formula	space group	theory	result
Sn6Pd2Co	P2_1/c	r2SCAN meta-GGA	cell volume (18 atoms) 382.5 Å³
eta-Sn4Au	Ccce	DFT (PBE)	cell volume (Z = 4) 525.8 Å³
MoCrW2O12	P4	DFT-LDA	conventional cell volume 197.2 Å³; number of atoms in the cell 16
Pt3Pd3Ni2	Pmmm	r2SCAN meta-GGA	unit cell volume (Z = 1) 113.6 Å³
Sb4SeS	P-1	r²SCAN+rVV10	unit-cell volume 382.6 Å³; number of formula units Z 2
HfZrSe4	P-4m2	r2SCAN meta-GGA	conventional cell volume 143.5 Å³; number of atoms in the cell 6
Co6MoTi	I4/mmm	r2SCAN meta-GGA	cell volume (16 atoms) 178.2 Å³
Sc2SeP	R-3m	HSE06 hybrid DFT	cell volume V (hexagonal axes) 233.1 Å³; number of atoms in the cell 12